We ran HSE on Sr2Ca2AsBiO (space group No. 107) (-1.5% biaxial strain in the (110) plane) and found that its computed VBM–CBM gap is 1.5 eV. We ran r2SCAN + spin-orbit coupling on NaCeO(PO4) (space group No. 15) and found that its valence-band spin splitting Δv is 0.00 meV, its valence-band spin-splitting strength αv is 0.00 eV Å, its conduction band spin-splitting energy is 0.00 meV and its CB spin-splitting coefficient α is 0.00 eV Å. When Zr3Ir6Fe2Co (space group No. 12) is calculated with HSE (remark: doubtful: the cell isn't fully relaxed), the atomic volume is 15 Å3/atom. When Ba2MgIn6 (space group No. 164) is calculated with r²SCAN, the width of the hyperbolic region is 0.00 eV and the avg. Im ε_inter for λ from 800 to 2500 nm is 48. We ran r²SCAN on KEuW2O8 (space group No. 15) and found that its W–O nearest-neighbor distance is 1.78 Å, its Eu–O nearest-neighbor distance is 2.32 Å and its K–O nearest-neighbor distance is 2.83 Å. We ran r2SCAN+rVV10 on ordered CdTe0.5Se0.5 (space group No. 115) and found that its shear modulus is 14 GPa and its Young's modulus of elasticity is 38 GPa. We ran r²SCAN on SrPtGa (space group No. 194) and found that its strontium electric field gradient (Vzz) is -5.17 ×10²¹ V/m², its ηQ(Sr) is 0.00, its abs(CQ) for Sr is 38.1 MHz, its highest zero-field quadrupole resonance frequency of the Sr nuclei is 6.35 MHz, its gallium electric field gradient (Vzz) is 12.9 ×10²¹ V/m² and its ηQ(Ga) is 0.00. We ran TPSS on Rh3Ir (space group No. 221) and found that its atomic volume is 14 Å3/atom. When BaCuScSeS2 (space group No. 63) is calculated with r²SCAN, the electron density-of-states effective mass is 0.95 m0, the conduction band effective density of states Nc at 300 K is 2.3e+19 cm^-3, the energy of the next conduction band above the lowest one is 0.26 eV, the effective mass of holes is 0.75 m0, the density of states effective mass of holes is 0.94 m0 and the hole effective density of states (Nv) at 300 K is 2.3e+19 cm^-3. When In2NbCl6 (space group No. 14) is calculated with r2SCAN+rVV10, the hole effective mass along [010] is 4.5 m0 and the m* of holes at 4° from the c-axis is 20 m0. When K3Ta(O2)4 (space group No. 121) is calculated with r²SCAN, the K 3p orbital occupancy per atom is 6.0, the occupied K 3p band center relative to the valence band maximum is -12.11 eV, the Ta 5d orbital occupancy per atom is 2.2, the occupied Ta 5d band center relative to the valence band maximum is -3.77 eV, the O 2p orbital occupancy per atom is 4.5 and the occupied O 2p band center relative to the valence band maximum is -3.31 eV. When a neutral Cu vacancy in CaCuF6 (space group R-3) (32-atom cell) is calculated with r²SCAN, the average nearest-neighbor outward relaxation at the defect site is 0.017 Å and the largest displacement of a host atom is 0.507 Å. When Cr2O5 (space group No. 59) (double counting: following, kelvin: 600) is calculated with PBEsol+DMFT at 600 K, paramagnetic, the computed energy gap of the paramagnetic state from dynamical mean-field theory is 0.0 eV, the maximum persistent local moment μ_loc (one Cartesian component, paramagnetic DMFT) is 0.41 μB and the highest DMFT-calculated instantaneous local moment along the quantization axis is 1.73 μB. When Au3HSe2O8 (space group No. 12) is calculated with r²SCAN, the theoretical density is 6.12 g cm⁻³, the E_compound − E_competing phases is 40 meV atom⁻¹ and the cohesive energy per atom is 3.34 eV/atom. When MgSc4S7 (space group Cm) is calculated with r2SCAN+rVV10, the theoretical density is 3.12 g cm⁻³, the E_compound − E_competing phases is 58 meV atom⁻¹ and the cohesive energy per atom is 5.42 eV/atom. We ran r²SCAN on FeRuP (space group P4/nmm) and found that its unscreened Drude plasma frequency ħω_p is 2.25 eV, its minimum unscreened ħω_p over polarizations is 1.91 eV, its energy of the lowest-lying plasmon is 23.79 eV, its solar absorptance at zero transmittance is 42 %, its luminous transmittance of a 10 nm thick film is 14 % and its width of the hyperbolic region is 0.00 eV.